DFT results

When V3Sb(PO4)6 in P1 is calculated with r²SCAN shifted to the HSE06 gap, the lowest photon energy with direct absorption coefficient α_dir ≥ 10 μm⁻¹ is 1.85 eV and the theoretical maximum power conversion efficiency of a 0.5 μm thick solar cell from direct absorption is 20.6 %.
When NiPtF6 in Fm-3m, no. 225 is calculated with r²SCAN+U shifted to the HSE06 gap, the lowest photon energy with direct absorption coefficient α_dir ≥ 10 μm⁻¹ is 5.88 eV, the coefficient of direct absorption for 589 nm light is 0.00 per μm and the theoretical maximum power conversion efficiency of a 0.5 μm thick solar cell from direct absorption is 0.0 %.
We ran r²SCAN shifted to the HSE06 gap on Zn3BeS4 in P-43m and found that its lowest photon energy with direct absorption coefficient α_dir ≥ 10 μm⁻¹ is 4.98 eV, its coefficient of direct absorption for 589 nm light is 0.00 per μm and its theoretical maximum power conversion efficiency of a 0.5 μm thick solar cell from direct absorption is 0.0 %.
We ran r²SCAN+U shifted to the HSE06 gap on Na2Ce2Cl7 in Imm2, no. 44 and found that its lowest photon energy with direct absorption coefficient α_dir ≥ 10 μm⁻¹ is 1.52 eV.